Computed values

Compound; Functional; Square root of the c-axis mean-square displacement (MSD) of Ag at 298 K [Å]; rms displacement of Ag perpendicular to c at 298 K [Å]; Square root of the c-axis mean-square displacement (MSD) of Lu at 298 K [Å]; rms displacement of Lu perpendicular to c at 298 K [Å]; Square root of the c-axis mean-square displacement (MSD) of O at 298 K [Å]; rms displacement of O perpendicular to c at 298 K [Å]
delafossite AgLuO2; r2SCAN meta-GGA; 0.077; 0.151; 0.103; 0.067; 0.082; 0.085